Simulation summary

Q: What does r²SCAN+rVV10 give for amorphous Ge31As19Se50 (remark: a learned potential made the glass)?
A: The vibrational entropy at 300 K is 4.74 k_B per atom and the ZPVE is 27.9 meV per atom.

Q: What does PBEsol+DMFT give for MgTiCu2Ga2 [P-3m1] (on the lattice of MgScCu2Ga2)?
A: The coefficient of the T-linear term in the electronic heat capacity is 5.670 mJ/(mol K²).

Task: estimate the r²SCAN+rVV10 result for Ca4Bi2Te [I-42d].
Answer: vibrational entropy S_vib at T = 50 K 46.2 J/(mol K), vibrational entropy S_vib at T = 100 K 121.1 J/(mol K), vibrational entropy S_vib at T = 200 K 226.1 J/(mol K), vibrational entropy S_vib at T = 298 K 291.9 J/(mol K), vibrational entropy S_vib at T = 600 K 412.3 J/(mol K) and vibrational entropy S_vib at T = 1000 K 501.2 J/(mol K)

Q: What does DFT-r2SCAN give for Rh(SO₄)F [P1̄, triclinic]?
A: The heat capacity at constant volume (50 K) is 14.7 J/(mol K), the heat capacity at constant volume (100 K) is 43.4 J/(mol K), the heat capacity at constant volume (200 K) is 86.8 J/(mol K), the heat capacity at constant volume (298 K) is 113.4 J/(mol K), the heat capacity at constant volume (600 K) is 151.2 J/(mol K) and the heat capacity at constant volume (1000 K) is 165.2 J/(mol K).

Task: estimate the PBEsol+DMFT result for TiFeIrIn [F4̄3m, cubic].
Answer: coefficient of the T-linear term in the electronic heat capacity 2.764 mJ/(mol K²)

Q: What does DFT-r2SCAN give for Sr₂ZnGa [Fm3̄m, cubic]?
A: The energy above the ground-state hull is 63 meV per atom, the crystal binding energy relative to isolated atoms is 2.27 eV/atom, the DOS at the Fermi level is 0.77 per eV per atom, the Sommerfeld parameter γ from the bare DOS at EF is 7.24 mJ/(mol K²) and the density ρ is 4.41 g/cc.

Q: What does DFT-r2SCAN give for TmPdGa₂ [Cmcm, orthorhombic]?
A: The energy above the ground-state hull is 0.0 meV per atom, the DOS at the Fermi level is 0.35 per eV per atom, the Sommerfeld parameter γ from the bare DOS at EF is 3.32 mJ/(mol K²) and the density ρ is 9.68 g/cc.

Task: estimate the DFT-r2SCAN result for ordered Si₀.₅Ge₀.₅ [Pnnm, orthorhombic].
Answer: minimum optical phonon frequency ω_min at the Γ point (imaginary modes negative) 71.84 cm-1, orientation-averaged linear thermal expansion coefficient αL(300 K) 4.252 10⁻⁶/K, average Grüneisen parameter at 300 K 0.648, CP(T = 300 K) 21.44 J/(mol K) and entropy at 298.15 K 24.67 J/(mol K)

Task: estimate the PBEsol+DMFT result for Zr₃Co₂PdAl₃ [P6̄2m, hexagonal].
Answer: coefficient of the T-linear term in the electronic heat capacity 12.519 mJ/(mol K²)

Q: What does DFT-r2SCAN give for Ba₄CaCu₃O₉ [Pm3̄n, cubic]?
A: The vibrational entropy S_vib at T = 50 K is 39 J/(mol K), the vibrational entropy S_vib at T = 100 K is 139 J/(mol K), the vibrational entropy S_vib at T = 200 K is 325 J/(mol K), the vibrational entropy S_vib at T = 298 K is 462 J/(mol K), the vibrational entropy S_vib at T = 600 K is 734 J/(mol K) and the vibrational entropy S_vib at T = 1000 K is 945 J/(mol K).

Q: What does r²SCAN, harmonic give for Zr₂Nb₂Zn [I4/mmm, tetragonal]?
A: The r2SCAN first phonon gap ω_top/ω_bottom (no gap = 1) is 1, the vibrational zero-point energy at the r²SCAN level is 26.7 meV per atom and the r2SCAN phonon entropy Sph(298 K) is 180.5 J/(mol K).

Q: What does PBEsol+DMFT give for rock-salt NbC [Fm3̄m, cubic]?
A: The coefficient of the T-linear term in the electronic heat capacity is 1.844 mJ/(mol K²).
In the lab, it shows a Sommerfeld coefficient of 2.84 mJ/(mol K²) (nearly stoichiometric, composition closest to 1:1).